{"formula": "GaCdBO4", "sg": "I-4, no. 82", "xc": "HSE06 (on a learned potential's structures, which DFT didn't relax again where its forces were small, with any size correction from that potential's own relaxations, and in HSE06's lattice)", "HSE06 diffusion barrier for interstitial copper along the most favourable path [eV]": 1.406}